Calculated properties

formula & symmetry & method & remark & energy of formation [eV per atom] \\
\hline
NdTiO3 & Pnma & r2SCAN+U & - & -3.5 \\
YIn2CrS6 & R3 & r2SCAN meta-GGA & - & -1.2 \\
rhombohedral CaLa$_{3}$ & R$\bar{3}$m, no. 166 & r2SCAN meta-GGA & - & 0.0 \\
Cs2KCdF5 & Immm & r2SCAN meta-GGA & - & -2.7 \\
rhombohedral Yb$_{2}$MgIrO$_{6}$ & R$\bar{3}$, no. 148 & r2SCAN meta-GGA & - & -2.5 \\
orthorhombic Li$_{3}$Ag & Pmmn, no. 59 & r2SCAN meta-GGA & - & -0.1 \\
IrAs3 & Im-3 & revPBE & - & -0.4 \\
orthorhombic CsPbBr3 & Pnma & rev-vdW-DF2 & it relaxed far from the starting structure & -1.3 \\
monoclinic BiSb$_{3}$S$_{4}$TeSe & Cm, no. 8 & DFT-LDA & doubtful: it includes the strain energy of another functional's geometry & -0.3 \\
PbCoF4 & C2/m & r2SCAN meta-GGA & - & -2.3 \\
trigonal SrCd$_{2}$Sb$_{2}$ & P$\bar{3}$m1, no. 164 & r2SCAN+rVV10 & - & -0.6 \\
tetragonal Nb$_{3}$MoC$_{4}$ & I4/mmm, no. 139 & MS1 & - & -0.3 \\
tetragonal ordered GeS$_{0.25}$Se$_{0.5}$Te$_{0.25}$ & P4/mmm, no. 123 & revTPSS & - & -0.2 \\
monoclinic TiPtCu$_{2}$ & P2$_{1}$/m, no. 11 & SCAN+rVV10 & doubtful: it includes the strain energy of another functional's geometry & -0.6 \\
hexagonal YTe & P6$_{3}$/mmc, no. 194 & r2SCAN+rVV10 & - & -1.6 \\
MgNi6As3P & P-6m2 & r2SCAN meta-GGA & - & -0.4 \\
CeAuSi & P63mc & r2SCAN meta-GGA & doubtful: it includes the strain energy of another functional's geometry & -0.8 \\
monoclinic Ga$_{3}$AlN$_{3}$As & Pm, no. 6 & r2SCAN meta-GGA & - & -0.5 \\
hexagonal Ba$_{7}$H$_{12}$At$_{2}$ & P$\bar{6}$, no. 174 & r2SCAN meta-GGA & - & -0.8 \\
orthorhombic HfTiLiCuSn$_{4}$ & Pmm2, no. 25 & DFT (PBEsol) & - & -0.3 \\
Y4CoPd11 & I4/mmm & r2SCAN meta-GGA & - & -0.8 \\
orthorhombic CaLu$_{2}$ZrTe$_{6}$ & Fdd2, no. 43 & r2SCAN+rVV10 & - & -1.4 \\
triclinic C$_{12}$H$_{11}$BrN$_{2}$O & P$\bar{1}$, no. 2 & r2SCAN+rVV10 & - & 0.0 \\
BaLaSi2 & Cmcm & DFT (PBEsol) & - & -0.6 \\